DFT results

PBEsol gives Pb8Sb4OH2 [I4/mmm] a volume of the conventional unit cell of 770.5 Å³ and a number of formula units Z of 2.